First-principles data

* Au3Mg in I4/mmm: DFT-PBEsol C13 123.7 GPa, C33 168.2 GPa, C44 51.37 GPa, ν (Hill average) 0.382, longitudinal wave velocity of the polycrystalline aggregate 3.466 km/s, isotropic aggregate V_S 1.517 km/s